DFT-r2SCAN gives CaYRhPt [P4mm] a volume-specific absorption cross-section σ_abs/V of a small sphere in H₂O (400–700 nm) of 30 μm²/μm³ and a volume-specific absorption cross-section σ_abs/V of a small sphere in H₂O (700–1350 nm) of 4.1 μm²/μm³. DFT-r2SCAN gives Ca₄Rh₃H₁₂ [Im3̄m] a formation energy from the elements of -0.67 eV atom⁻¹. DFT-r2SCAN gives Sc₂In₄O₉ [P3̄c1] (at 300 K) a third-order anharmonic force in classically sampled thermal configurations as a percent of the harmonic force of 16, a percent 4-phonon contribution to τ⁻¹ of heat-carrying phonons of 4 and a percentage of lattice thermal conductivity from wave-like tunnelling of 5. DFT-PBEsol gives Fe₅Ga [C2/m] (+0.8% uniaxial strain along [010]) a calculated band gap of 0.00 eV. DFT-r2SCAN predicts that a random alloy of Gd0.625Y0.375NbO4 [C2/c] has a mixing enthalpy interaction parameter of 0.017 eV per shared site, a mass density of 6.36 g cm⁻³ and a departure of the cell volume from Vegard's law (positive if larger) of 0.0 %. r2SCAN+U predicts that Cr2(PO4)I [P21/c] has a n(Cr 3d) per atom summed over filled states of 4.4, a band center ε_3d − E_VBM of occupied Cr states of -1.84 eV, a n(P 3p) per atom summed over filled states of 1.0, a band center ε_3p − E_VBM of occupied P states of -7.75 eV, a n(O 2p) per atom summed over filled states of 5.1 and a band center ε_2p − E_VBM of occupied O states of -5.55 eV. HSE06+SOC predicts that In0.75Ga0.25As/In0.5Al0.5As on InP(001) has a conduction band offset of In₀.₅Al₀.₅As with respect to In₀.₇₅Ga₀.₂₅As of 0.643 eV, a valence band offset of In₀.₇₅Ga₀.₂₅As with respect to In₀.₅Al₀.₅As of 0.337 eV, a calculated bandgap of In₀.₇₅Ga₀.₂₅As of 0.448 eV and a calculated bandgap of In₀.₅Al₀.₅As of 1.429 eV. DFT-r2SCAN predicts that TiCoIrSn [F4̄3m] has an elastic modulus c11 of 247 GPa, an elastic modulus c12 of 170 GPa and an elastic modulus c44 of 109 GPa. AM05 gives W2NiAl3 [R-3m] a V/N of 13.5 Å3/atom. DFT-r2SCAN gives FeRu4Ga3 [I4/mmm] a fractional change in magnetic moment per fractional change in volume of 1.05 and a hydrostatic bulk modulus of 230 GPa. r2SCAN+rVV10 predicts that La₂Pd₂Te [P4/mbm] has a perceptual lightness L* of 73, a CIELAB a* of 5, a CIE b* of 4 and a CIE 1976 a,b chroma of 6. r2SCAN+rVV10 predicts that gallium arsenide (100) covered by iron disulfide (100) has a work per unit area to separate the interface into two free surfaces of 1.23 J/m^2, a shortest interatomic distance across the interface of 2.38 Å and an interfacial dipole shift of 0.287 eV.